Simulation summary

## LaCeB8C4 in I4/mmm
DFT-LDA results
conventional cell volume (28 atoms): 251.4 Å³

## Co4Pt5In in P4/mmm
r²SCAN results
conventional cell volume: 141.8 Å³
number of atoms in the cell: 10

## ZrIr in Pm-3m
GGA-PBE results
conventional cell volume (Z = 1): 36.12 Å³
volume per atom: 18.06 Å³

## PdTl in P63/mmc
r²SCAN results
conventional cell volume (4 atoms): 86.60 Å³

## Fe2Ni3Ge in P-3m1
GGA-PBEsol results
conventional cell volume: 134.6 Å³
number of atoms in the cell: 12
volume per atom: 11.22 Å³

## Cu4ZnAl in Amm2
r²SCAN results
conventional cell volume: 146.3 Å³
number of formula units Z: 2
volume per atom: 12.19 Å³

## tetragonal Ga3IO8 in P-421m, tetragonal
r2SCAN+rVV10 results
conventional cell volume: 247.2 Å³
number of formula units Z: 2

## Ag2SnTiTe4 in Fmm2
GGA-PBEsol results
conventional cell volume (32 atoms): 1034 Å³
volume per atom: 32.30 Å³

## rhombohedral ScInS2 in R-3m, rhombohedral
r²SCAN results
conventional cell volume (hexagonal axes): 272.6 Å³
number of formula units Z: 3

## LiYbCd in P-6m2
r²SCAN results
conventional cell volume: 225.3 Å³
number of atoms in the cell: 9

## MnFe2 in C2/m
PET-OMat-S (machine-learned potential) results
conventional cell volume: 67.14 Å³
number of formula units Z: 2
volume per atom: 11.19 Å³

## triclinic C5H9ClI5N5O in P-1, triclinic
r2SCAN+rVV10 results
conventional cell volume (Z = 2): 848.1 Å³

## triclinic BiSnGeO5 in P1, triclinic
r2SCAN+rVV10 results
conventional cell volume: 803.2 Å³
number of atoms in the cell: 64
volume per atom: 12.55 Å³

## monoclinic LuScW2N6 in Pc, monoclinic
r2SCAN+rVV10 results
conventional cell volume (20 atoms): 225.2 Å³

## BaAlSiF in P4/nmm
HSE results
conventional cell volume: 174.3 Å³
number of atoms in the cell: 8

## rhombohedral SrGaSn5 in R3m, rhombohedral
r²SCAN results
conventional cell volume (hexagonal axes): 1357 Å³
number of formula units Z: 6
volume per atom: 32.31 Å³

## cubic Al2B12H12 in Fm-3, cubic
r²SCAN results
conventional cell volume: 1144 Å³
number of formula units Z: 4

## SnSiC2 in P63mc
PET-OMat-S (machine-learned potential) results
conventional cell volume: 107.0 Å³
number of formula units Z: 2

## tetragonal MgZnO2 in P4/mmm, tetragonal
PBE+D3 results
conventional cell volume: 39.24 Å³
number of formula units Z: 1

## rhombohedral Ce3Pt4 in R-3, rhombohedral
r²SCAN results
conventional cell volume (hexagonal axes): 932.8 Å³
number of atoms in the cell: 42
volume per atom: 22.21 Å³

## monoclinic LiNaBi2Te4 in P2/m, monoclinic
PET-MAD-S 1.6 (machine-learned potential) results
conventional cell volume: 252.4 Å³
number of formula units Z: 1

## tetragonal Li2CdSiTe4 in I-42m, tetragonal
GGA-PBEsol results
conventional cell volume: 474.5 Å³
number of atoms in the cell: 16

## cubic tantalum metal in Im-3m, cubic
DFT-LDA results
conventional cell volume: 34.47 Å³
number of atoms in the cell: 2
volume per atom: 17.23 Å³

## Sc2NiSi3 in P21/m
r²SCAN results
conventional cell volume: 182.9 Å³
number of formula units Z: 2

## hexagonal Ca2IrO4 in P-62m, hexagonal
r²SCAN results
conventional cell volume: 252.0 Å³
number of atoms in the cell: 21

## cubic Y4PdGa12 in Im-3m, cubic
r²SCAN results
conventional cell volume (34 atoms): 631.7 Å³
volume per atom: 18.58 Å³

## HfZrS4 in P-3m1
DFT-LDA results
conventional cell volume: 125.0 Å³
number of formula units Z: 1
volume per atom: 20.83 Å³

## hexagonal barium platinate in P63/mmc, hexagonal
GGA-PBEsol results
conventional cell volume (Z = 2): 149.9 Å³

## monoclinic Y4Co4In in C2/m, monoclinic
r²SCAN results
conventional cell volume (Z = 2): 368.1 Å³

## monoclinic GaAl in Cm, monoclinic
GGA-PBEsol results
conventional cell volume (12 atoms): 203.3 Å³

## rhombohedral MnZr3O8 in R-3m, rhombohedral
rev-vdW-DF2 results
conventional cell volume (hexagonal axes, Z = 3): 389.7 Å³

## monoclinic iodyl fluoride in Cc, monoclinic
rVV10 results
conventional cell volume: 254.5 Å³
number of atoms in the cell: 16